At the DFT-r2SCAN level, TiVAs (Pnma) shows a perceptual lightness L* of 78, a redness (a*) of 1, a CIELAB b* of 1 and a chroma C* of 2. According to r2SCAN+U, K₃AcPu₂O₉ (C2) has a distance to the convex hull of 71 meV atom⁻¹ and a density of 6.40 g/cm3.